At the PET-OMat-S (machine-learned potential) level, VTaAsP (space group #44) shows a volume of the conventional unit cell (Z = 2) of 124.6 Å³.
According to r²SCAN+rVV10, Y5SbSe4 (space group #71) has a volume of the conventional unit cell of 496.4 Å³ and a number of atoms in the cell of 20.
According to DFT (r2SCAN), ordered Ga0.125Al0.875Sb0.875As0.125 (space group #25) has a volume of the conventional unit cell (16 atoms) of 458.3 Å³ and a volume per atom of 28.64 Å³.
According to DFT (r2SCAN), CuRuScLu (space group #129) has a volume of the conventional unit cell of 142.5 Å³ and a number of formula units Z of 2.
According to DFT (r2SCAN), AuRhTaTi (space group #99) has a volume of the conventional unit cell of 65.24 Å³ and a number of atoms in the cell of 4.
At the DFT (r2SCAN) level, AuPd (space group #227) shows a volume of the conventional unit cell (32 atoms) of 519.5 Å³ and a volume per atom of 16.23 Å³.
According to DFT (r2SCAN), RbPt2Cd3 (space group P6/mmm) has a volume of the conventional unit cell of 148.3 Å³, a number of atoms in the cell of 6 and a volume per atom of 24.71 Å³.
According to PBE+D3, 2H-ZnSe has a volume of the conventional unit cell (Z = 2) of 90.61 Å³.
According to DFT-PBEsol, BAl4As4Sb (space group #119) has a volume of the conventional unit cell of 440.2 Å³ and a number of atoms in the cell of 20.
At the PET-OMAD-S (machine-learned potential) level, Al2Ag2SeS3 (space group #5) shows a volume of the conventional unit cell of 343.3 Å³ and a number of formula units Z of 2.
At the DFT (LDA) level, MoGeSi (space group #107) shows a volume of the conventional unit cell (Z = 2) of 83.19 Å³.
At the DFT (r2SCAN) level, LiBaScP2 (space group I-4m2) shows a volume of the conventional unit cell (Z = 2) of 236.9 Å³ and a volume per atom of 23.69 Å³.
According to DFT-PBE, Ni9Cr2Ti7 (space group #147) has a volume of the conventional unit cell of 236.2 Å³, a number of atoms in the cell of 18 and a volume per atom of 13.12 Å³.
According to DFT (r2SCAN), Cu2CaSiTe4 (space group #121) has a volume of the conventional unit cell of 472.6 Å³, a number of formula units Z of 2 and a volume per atom of 29.54 Å³.
At the SevenNet-0+D3(BJ) (machine-learned potential) level, ordered Hf0.8Zr0.2S2 (space group #12) shows a volume of the conventional unit cell of 645.3 Å³ and a number of atoms in the cell of 30.
At the HSE06+D3 level, In11TlSi12Se36 (space group #150) shows a volume of the conventional unit cell of 1419 Å³, a number of formula units Z of 1 and a volume per atom of 23.65 Å³.